Experiment gives K2Si4O9 (phase not stated) a formation enthalpy of -4315.8 kJ/mol (298 K). We ran revPBE on K2Si4O9 (P63/m) and found that its ΔH<sub>f</sub> is -2.45 eV per atom.